Computed values

At the ensemble Monte Carlo (on r2SCAN's valleys corrected by HSE06) level, BaO3Zn2 (Immm) shows an electron peak velocity v_peak of 1.96 10⁷ cm/s, an electric field to reach 90% of the maximum electron drift velocity of 330 kV/cm, a Monte Carlo electron mobility along the field of 120 cm2/V·s, a mean electron energy ⟨E⟩ (F = 100 kV/cm) of 0.050 eV, a transient electron drift velocity averaged over the initial 50 nm at 100 kV/cm of 0.81 10⁷ cm/s and an electron drift velocity under an applied field of 100 kV/cm of 0.84 10⁷ cm/s.